Simulation summary

DFT-r2SCAN gives cubic NiPtZnAl in F-43m an absorption of a small sphere in water (400 to 700 nm) of 24 μm²/μm³ and an absorption of a small sphere in water (700 to 1350 nm) of 6.1 μm²/μm³.